DFT results

## Y4Pt3Ga [Pmm2], (001) surface
the study of adsorption in BEEF-vdW (on RPBE's structures) results
Bayesian error estimate for the CO adsorption energy (BEEF-vdW): 0.20 eV

## NiIrGa [C2/m]
r2SCAN results
ΔH_f: -0.3 eV/atom

## Na4Zn3S5 [Pnma]
r2SCAN results
net magnetic moment μ: 0.0 μB per atom

## cubic O3Y2 (110), terminated by YO3 over 2 Y, 3 O, Y, YO2, O, 2 Y, O, YO2, Y, 3 O, 2 Y, YO3 and YO2, from the bulk band edges
r2SCAN results
E_vac − E_CBM: 0.5 eV
expt.: O3Y2 (Ia-3): surface electron affinity = 1.84 eV

## tetragonal CrMo4W3 [P4/mmm]
r2SCAN results
mean Bader basin volume V_Bader of W: 16.4 Å³
mean Bader basin volume V_Bader of Mo: 15.3 Å³
mean Bader basin volume V_Bader of Cr: 11.9 Å³

## trigonal AlGeP [P3m1], oxygen on the phosphorus site, site 1c at 2/3 1/3 0.41
r2SCAN with HSE06 band edges results
zero-phonon transition energy for electron capture by the q = 0 defect: 0.82 eV
lattice relaxation energy for electron capture by the 0 charge state: 0.36 eV
mean phonon energy E_ph for capture of an electron by the 0 charge state: 23 meV
lower-bound Huang-Rhys factor for capture of an electron by the defect with charge 0: 15.6
classical barrier for electron capture by multiphonon emission at a center of charge 0: 0.15 eV
peak emission energy E_em for electron capture at charge 0 (if radiative): 0.47 eV

## Mg4PdAl [I422]
HSE12s+SOC results
V/N: 20 Å³ per atom

## orthorhombic Al2CuGa [Cmcm]
r2SCAN results
small-sphere absorption in water over the 400–700 nm range: 5.9 μm²/μm³
small-sphere absorption in water over the 700–1350 nm range: 1.9 μm²/μm³

## trigonal Cl6CsSbSr [P312]
r2SCAN + spin-orbit coupling results
hole-band spin splitting: 2 meV
spin splitting of the conduction band: 260 meV

## tetragonal BiScZr [I4/mmm], -4.5% biaxial strain in the (110) plane
r2SCAN results
computed band gap: 0.0 eV

## tetragonal VNi3(112)/cubic PbSe(111) interface
r2SCAN+rVV10 with HSE06 band edges results
remark: this method failed a lab check: a barrier's change between two metals on one substrate
p-type barrier height: 0.861 eV

## MnCr2WO8 [Cmmm]
r2SCAN+U results
elastic modulus c11: 560 GPa
elastic modulus c12: 28.8 GPa
elastic modulus c13: 167 GPa
elastic modulus c22: 418 GPa
elastic modulus c23: 134 GPa
elastic modulus c33: 460 GPa

## GaAl2N3 [Cm], electrons
r2SCAN + spin-orbit coupling results
maximum PF/τ at 300 K: 2.2 ×10¹⁰ W/(m K² s)
maximum PF/τ at 600 K: 5.9 ×10¹⁰ W/(m K² s)
maximum PF/τ at 900 K: 11 ×10¹⁰ W/(m K² s)

## tetragonal AgCu2PS4 [I-42m]
r2SCAN results
E_above_hull: 0.0 meV atom⁻¹
energy of cohesion: 3.57 eV/atom
density: 4.44 g/cc

## C36H26Br2N2O8 [P-1]
r2SCAN+rVV10 results
V_zz(N): 2.40 ×10²¹ V/m²
η_Q(N): 0.51
N NQCC (absolute value): 1.19 MHz
highest N NQR frequency: 1.04 MHz
V_zz(Br): 72.6 ×10²¹ V/m²
η_Q(Br): 0.12

## O3-CoNaO2, +2% biaxial strain in the (0001) plane, other dimensions held
PBEsol results
elastic strain energy: 9.223 meV atom⁻¹

## monoclinic O5Pb2Te [C2/c]
r2SCAN results
E_above_hull: 0.0 meV atom⁻¹
energy of cohesion: 4.02 eV/atom
density: 8.70 g/cc
energy of formation including the spin-orbit interaction: -1.167 eV/atom
expt.: density = 8.806 g/cm³ (ottoite, calculated from X-ray cell)

## orthorhombic InSc2Se4 [Cmcm]
r2SCAN with the coupling to phonons results
Sommerfeld coefficient γ (r2SCAN, SOC-corrected where applicable): 6.68 mJ/(mol K²)

## tetragonal AgCa2Ge [P4/mmm]
r2SCAN results
ΔH_f: -0.5 eV/atom

## rhombohedral Cr2NiO8Sr [R-3]
r2SCAN+U results
T_MFA: 11 K
Θ_CW: 11 K

## monoclinic Ca3CuIrO6 [C2/c]
r2SCAN results
net magnetic moment μ: 0.0 μB per atom

## orthorhombic NiPdV [Pmmm]
r2SCAN results
DOS at the Fermi level: 0.70 per eV per atom

## orthorhombic AlN2Sc [Pmc21], magnesium on the scandium site
HSE06 results
remark: further charges may be stable
(0/-) CTL above the VBM: 0.56 eV
(0/-) CTL below the CBM: 3.67 eV

## tetragonal Ru4Ta5W [P4/mmm]
r2SCAN results
density of states at the Fermi level with spin-orbit coupling: 0.76 per eV per atom
E_coh with spin-orbit coupling: 7.30 eV/atom